Calculated properties

| formula | space group | method | reflectance at a wavelength of 450 nm [%] | reflectance at a wavelength of 550 nm [%] | reflectance at a wavelength of 633 nm [%] | reflectance at a wavelength of 650 nm [%] |
|---|---|---|---|---|---|---|
| Al₄Zn₃Ba | #123 | r2SCAN | 64 | 57 | 59 | 58 |
| SnInPd | #216 | r2SCAN | 76 | 64 | 55 | 53 |